Computed values

Li2PbZnO4 (space group P2/m) by r2SCAN shifted to the HSE06 gap -> refractive index at 589 nm (at 38° from c) 2.05, refractive index at 589 nm (along b) 2.08, refractive index at 589 nm (at 19° from a) 2.16
PtGeS (space group #29), point defect Va_Pt (q = 0) by DFT-r2SCAN -> change of the net moment by a vacancy 0.00 μB
ZnCdS2 (space group #26), n-type conduction by HSE06+SOC -> Seebeck coefficient at 600 K (doping 1e+18 per cm³) -371 μV/K, Seebeck coefficient at 600 K (doping 1e+19 per cm³) -184 μV/K, Seebeck coefficient at 600 K (doping 1e+20 per cm³) -57 μV/K
Sc2SiS (space group I41/amd), (100) surface by DFT-r2SCAN -> work function 4.08 eV
AgRhLa3 (space group #63) by DFT-r2SCAN -> width of hyperbolic range 0.00 eV, mean interband ε2 from 800 to 2500 nm 41
C12H12N2O16Yb2 (space group #2) by r2SCAN+rVV10 -> elastic constant (C44) 29.3 GPa, elastic constant (C55) 21.9 GPa, elastic constant (C66) 34.4 GPa, elastic constant (C14) 5.3 GPa, elastic constant (C15) -20.2 GPa, elastic constant (C16) -6.9 GPa
GaSrGeH (space group #156) by DFT-r2SCAN (remark: without LO-TO splitting) -> highest zone-center phonon frequency 1200 cm-1
Ag2PdLa (space group #63) by DFT-r2SCAN -> field gradient Vzz (La) 5.92 ×10²¹ V/m², field gradient's asymmetry (La) 0.08, quadrupole coupling size (La) 29.5 MHz, highest NQR line (La) 6.32 MHz, field gradient Vzz (Pd) 13.6 ×10²¹ V/m², field gradient's asymmetry (Pd) 0.37
InGeSe (space group #166) by HSE06+SOC -> undoped Seebeck coefficient with scattering by density of states (600 K) -594 μV/K, undoped Seebeck coefficient with scattering by density of states (900 K) -401 μV/K
SnCu2Te3 (space group #44), (010) surface plane, 6.4-Å-thick slab by DFT-PBEsol -> surface energy 0.36 J/m2
RuMg2LiH7 (space group #194), (10-11) surface plane, H (out of MgH2) termination above MgH (out of MgH2), Li (out of LiMgH3) and 2 H, from the bulk band edges by DFT-r2SCAN -> surface electron affinity 1.83 eV
Nb3As (space group #86), (100) surface plane, Nb termination above As by DFT-r2SCAN -> tensile surface stress averaged over directions 0.8 N/m
ZnErCsSe3 (space group #63), point defect Li_Zn, in the growth limit that most favours this defect by r2SCAN+rVV10 with HSE06 band edges (remark: further charges may be stable) -> formation energy with Fermi level at valence band top (charge +1) 0.98 eV, formation energy with Fermi level at valence band top (charge 0) 0.80 eV, formation energy with Fermi level at valence band top (charge -1) 1.00 eV
Ti4AlGe7 (space group I-4m2) by DFT-r2SCAN -> volume 15.9 Å³/atom
Ag4LiCl5 (space group #87) by SevenNet-l3i5 (machine-learned potential) -> lowest optical phonon at the zone centre (negative if imaginary) 29.52 cm⁻¹
MgB9N (space group #166) by DFT-r2SCAN -> highest phonon frequency 1212 cm-1, mean phonon frequency 692 cm-1, Debye temperature of the mean phonon frequency 1327 K, widest phonon gap 89 cm-1, zero point energy 128.7 meV/atom, isochoric specific heat at 298 K 0.928 J/(g K)